DFT results

[r2SCAN+rVV10] (010) BiSr2GeS5 surface [Cmc21, #36], terminated by S over Bi: tensile surface stress averaged over directions = 0.8 N/m
[r2SCAN+rVV10] SnInSe2 [I4mm, #107]: daylight through a 10 nm film = 29 %, width of hyperbolic range = 0.20 eV, mean interband ε2 from 800 to 2500 nm = 7.9
[r2SCAN with HSE06 band edges] K3CO3F [R-3c, #167], F-site vacancy (V_F): unpaired electrons (charge +1) = 0.00, unpaired electrons (charge 0) = 1, unpaired electrons (charge -1) = 0.00
[r2SCAN + spin-orbit coupling] AgNa2Sb [Cmcm, #63], holes (remark: The undoped crystal's own electrons and holes change the coefficient by 10 μV/K or more up to 10¹⁸ per cm³ at 900 K, and the second set's often at heavier doping and lower temperature too. Those values hang on the gap, and on giving electrons and holes the same relaxation time. r2SCAN usually makes a gap too narrow. HSE06 gives these bands a gap of 0.99 eV): highest power factor over relaxation time (300 K) = 12 ×10¹⁰ W/(m K² s), highest power factor over relaxation time (600 K) = 44 ×10¹⁰ W/(m K² s), highest power factor over relaxation time (900 K) = 72 ×10¹⁰ W/(m K² s)
[r2SCAN] La4RuIr2 [C2/m]: colour CIELAB (L*) = 77, colour CIELAB (a*) = 2, colour CIELAB (b*) = -1, colour CIELAB (C*) = 2
[r2SCAN+rVV10] B2Cl4 [Pbca, #61]: energy of formation = -0.9 eV/atom
[PET-OMat-S (machine-learned potential)] Mg2SnRb2Te4 [C2/m, #12] (remark: without LO-TO splitting): top optical phonon = 283 cm-1
[r2SCAN] TcCuAl2 [P4/mmm], (211) surface: work function = 4.5 eV
[r2SCAN] CoPS [Pca21, #29]: bulk over shear modulus = 1.15, longitudinal sound speed = 8.17 km/s, transverse sound speed = 5.19 km/s, mean sound speed = 5.70 km/s, Debye temperature = 719 K, minimum lattice thermal conductivity = 1.9 W/(m K)
[HSE06] Cd4Zn2SeS3Te2 [C2]: highest zone-centre vibration of the computed cell = 283.5 cm⁻¹, energy of mixing from Cd2ZnS2Te and Cd2ZnSe2Te in the I-4m2 structure = 1.740 meV/atom
[r2SCAN] Ga5AgLa6 [Immm, #71]: mean Bader basin volume (La) = 24.9 Å³, mean Bader basin volume (Ag) = 28.5 Å³, mean Bader basin volume (Ga) = 29.6 Å³
[r2SCAN+rVV10] Ba4AlSb4 [P42/nmc]: mean Bader charge (Ba) = 1.31 e, mean Bader charge (Al) = 1.52 e, mean Bader charge (Sb) = -1.69 e